NaAcPdO$_{3}$ (space group Immm, #71) by hybrid DFT (HSE06) -> calculated E$_{g}$ 1.75 eV